| Compound | Symmetry | Functional | Remark | Result |
|---|---|---|---|---|
| TaMoNiAl | F-43m | MACE-MPA-0 (machine-learned potential) | - | conventional cell volume (16 atoms) 233.2 Å³ |
| NbRuRhSn | I-4m2, tetragonal | DFT-r2SCAN | - | volume of the conventional unit cell (8 atoms) 128.6 Å³ |
| M-type LuTaO4 | C2/c | DFT-r2SCAN | - | cell volume 283.9 Å³; number of formula units Z 4; volume per atom 11.83 Å³ |
| ScHf2TaO8 | I-4 | DFT-PBE | - | unit cell volume (Z = 2) 268.0 Å³ |
| Si4Se3S | C2 | DFT (LDA) | doubtful: it relaxed to a cell whose proportions differ from the given one's by over 8% | unit-cell volume (16 atoms) 384.5 Å³ |
| Li2HfAl | F-43m, cubic | DFT-r2SCAN | - | volume of the unit cell 279.7 Å³; number of formula units Z 4 |
| SbSeI | C2/m, monoclinic | r²SCAN+rVV10 | - | unit-cell volume (Z = 4) 407.4 Å³; volume per atom 33.95 Å³ |
| BaZnInGa2 | Imm2, orthorhombic | DFT-HSE06 | - | unit cell volume (10 atoms) 241.3 Å³ |